| Formula | Symmetry | Method | Result | experiment |
|---|---|---|---|---|
| Na₂O₂ | P6̄2m, hexagonal | r2SCAN | shear modulus 35.1 GPa; Young's modulus 87.4 GPa; Poisson ratio 0.25; density 2.67 g/cm³; hydrostatic bulk modulus 57.4 GPa; universal anisotropy index 0.08 | density 2.61 g/cm³ |
| FeTe₃O₇Cl | P2₁/c, monoclinic | r2SCAN+U+rVV10 | shear modulus 22 GPa; Young's modulus 56 GPa | - |
| Ca₂Si₅N₈ | P2₁, monoclinic | r2SCAN | shear modulus 90.4 GPa; Young's modulus 225 GPa; Poisson ratio 0.24; density 3.14 g/cm³; hydrostatic bulk modulus 142 GPa; universal anisotropy index 0.57 | - |
| Si4C4HCl | P3m1 | r2SCAN | shear modulus 57.8 GPa; Young's modulus 141 GPa | - |
| La₈As₃Te₄S | R3̄m, rhombohedral | r2SCAN+rVV10 | shear modulus 36.7 GPa; Young's modulus 93.1 GPa; Poisson ratio 0.27; density 6.29 g/cm³; hydrostatic bulk modulus 66.5 GPa; universal anisotropy index 1.8 | - |
| CuHg₂AlSe₄ | I4̄, tetragonal | r2SCAN+rVV10 | shear modulus 20.0 GPa; Young's modulus 54.2 GPa; Poisson ratio 0.36; density 6.75 g/cm³; hydrostatic bulk modulus 62.7 GPa; universal anisotropy index 0.99 | - |
| PrNiSi2 | Cmcm | r2SCAN | shear modulus 72.9 GPa; Young's modulus 182 GPa; Poisson ratio 0.25; density 6.08 g/cm³; hydrostatic bulk modulus 120 GPa; universal anisotropy index 0.24 | - |
| ScZr₂InN | P4/mmm, tetragonal | r2SCAN | shear modulus 39.7 GPa; Young's modulus 108 GPa; Poisson ratio 0.37; density 6.55 g/cm³; hydrostatic bulk modulus 135 GPa; universal anisotropy index 5.5 | - |
| Al₂Ge₂O₇ | P2₁/c, monoclinic | r2SCAN | shear modulus 69 GPa; Young's modulus 176 GPa | - |
| SrMgCuSi₂ | I4̄m2, tetragonal | r2SCAN | shear modulus 51.2 GPa; Young's modulus 123 GPa; Poisson ratio 0.20; density 3.91 g/cm³; hydrostatic bulk modulus 69.2 GPa; universal anisotropy index 0.10 | - |
| SrPd₂Ag₄ | I4/mmm, tetragonal | r2SCAN | shear modulus 28.5 GPa; Young's modulus 77.5 GPa; Poisson ratio 0.36; density 9.05 g/cm³; hydrostatic bulk modulus 92.5 GPa; universal anisotropy index 1.5 | - |
| Mg6AgAl2 | P-62m | r2SCAN | shear modulus 24.8 GPa; Young's modulus 64.2 GPa; Poisson ratio 0.30; density 2.83 g/cm³; hydrostatic bulk modulus 51.6 GPa; universal anisotropy index 0.29 | - |
| Sr₂Pd₄Zn₃Al | P4̄m2, tetragonal | r2SCAN | shear modulus 22.9 GPa; Young's modulus 62.9 GPa; Poisson ratio 0.37; density 6.96 g/cm³; hydrostatic bulk modulus 81.8 GPa; universal anisotropy index 0.45 | - |
| In₃AlO₆ | R3̄, rhombohedral | r2SCAN | shear modulus 78.4 GPa; Young's modulus 206 GPa; Poisson ratio 0.31; density 6.56 g/cm³; hydrostatic bulk modulus 181 GPa; universal anisotropy index 0.43 | - |
| CsSbClF₃ | I4̄2m, tetragonal | r2SCAN | shear modulus 7.8 GPa; Young's modulus 20.0 GPa; Poisson ratio 0.29; density 4.02 g/cm³; hydrostatic bulk modulus 15.6 GPa; universal anisotropy index 0.46 | density 3.98 g/cm³ (single crystal) |
| Y2NbCo2 | Immm | r2SCAN | shear modulus 32.6 GPa; Young's modulus 87.5 GPa; Poisson ratio 0.34; density 6.63 g/cm³; hydrostatic bulk modulus 91.9 GPa; universal anisotropy index 1.4 | - |
| BaAl2GeS6 | P1 | r2SCAN | shear modulus 18.8 GPa; Young's modulus 47.9 GPa; Poisson ratio 0.28; density 3.22 g/cm³; hydrostatic bulk modulus 35.4 GPa; universal anisotropy index 1.4 | - |
| SrZrSi2O7 | P21/c | r2SCAN | shear modulus 54 GPa; Young's modulus 139 GPa | - |
| NiIr₂ | P3̄m1, trigonal | r2SCAN | shear modulus 180 GPa; Young's modulus 453 GPa; Poisson ratio 0.26; density 18.6 g/cm³; hydrostatic bulk modulus 311 GPa; universal anisotropy index 0.33 | - |
| V₄Cr₃Rh | P4/mmm, tetragonal | r2SCAN | shear modulus 93.6 GPa; Young's modulus 232 GPa; Poisson ratio 0.24; density 7.44 g/cm³; hydrostatic bulk modulus 149 GPa; universal anisotropy index 0.43 | - |
| Pt2CuGa | Cmmm | r2SCAN | shear modulus 68.7 GPa; Young's modulus 186 GPa; Poisson ratio 0.35; density 15.5 g/cm³; hydrostatic bulk modulus 212 GPa; universal anisotropy index 0.66 | - |
| Y2CoSn4 | Amm2 | r2SCAN | shear modulus 35.4 GPa; Young's modulus 91.1 GPa; Poisson ratio 0.29; density 7.12 g/cm³; hydrostatic bulk modulus 70.1 GPa; universal anisotropy index 0.29 | - |
| YMgRhIn₃ | Pmma, orthorhombic | r2SCAN | shear modulus 39.2 GPa; Young's modulus 101 GPa; Poisson ratio 0.29; density 7.16 g/cm³; hydrostatic bulk modulus 80.5 GPa; universal anisotropy index 1.2 | - |
| LaRh6Ge3Sb | P-6m2 | r2SCAN | shear modulus 72.7 GPa; Young's modulus 192 GPa; Poisson ratio 0.32; density 10 g/cm³; hydrostatic bulk modulus 180 GPa; universal anisotropy index 0.07 | - |
| Mg5ZnN4 | Pmmn | r2SCAN | shear modulus 67.2 GPa; Young's modulus 171 GPa; Poisson ratio 0.27; density 3.32 g/cm³; hydrostatic bulk modulus 122 GPa; universal anisotropy index 0.88 | - |
| LiCuBe6Al | R3m | r2SCAN | shear modulus 115 GPa; Young's modulus 255 GPa | - |
| Sm₃Cu₄Ge₄ | Immm, orthorhombic | r2SCAN | shear modulus 67.4 GPa; Young's modulus 166 GPa; Poisson ratio 0.23; density 8.27 g/cm³; hydrostatic bulk modulus 102 GPa; universal anisotropy index 0.19 | - |
| double perovskite Rb₂KScF₆ | Fm3̄m, cubic | r2SCAN | shear modulus 16.3 GPa; Young's modulus 43.0 GPa; Poisson ratio 0.32; density 3.34 g/cm³; hydrostatic bulk modulus 39.4 GPa; universal anisotropy index 3.2 | - |
| AuF | Pnma | r2SCAN+rVV10 | shear modulus 20.5 GPa; Young's modulus 54.1 GPa; Poisson ratio 0.32; density 12.3 g/cm³; hydrostatic bulk modulus 30.7 GPa; universal anisotropy index 7.4 | - |
| MgNi₂PdN | P4/mmm, tetragonal | r2SCAN | shear modulus 66.3 GPa; Young's modulus 176 GPa; Poisson ratio 0.33; density 7.49 g/cm³; hydrostatic bulk modulus 167 GPa; universal anisotropy index 0.59 | - |
| C₆H₄BO₂Cl | C2/c, monoclinic | r2SCAN+rVV10 | shear modulus 4.5 GPa; Young's modulus 12.0 GPa; Poisson ratio 0.33; density 1.67 g/cm³; hydrostatic bulk modulus 11.0 GPa; universal anisotropy index 10 | - |
| AgPF₆ | Fm3̄m, cubic | r2SCAN | shear modulus 5.0 GPa; Young's modulus 14.3 GPa; Poisson ratio 0.42; density 3.11 g/cm³; hydrostatic bulk modulus 31.1 GPa; universal anisotropy index 43 | - |